DFT results

compound  space group  theory  result
trigonal SrBaLi2Sb2  P-3m1  DFT (r2SCAN)  unit cell volume 180.3 Å³; number of formula units Z 1
triclinic PtSnTeS3  P1  rev-vdW-DF2  unit cell volume 138.2 Å³; number of formula units Z 1
rhombohedral Sn4Se3S5  R3m  r2SCAN+rVV10  unit cell volume (hexagonal axes) 881.3 Å³; number of formula units Z 3
orthorhombic In2Te  Cmcm  r2SCAN+rVV10  unit cell volume (12 atoms) 358.2 Å³; volume per atom 29.85 Å³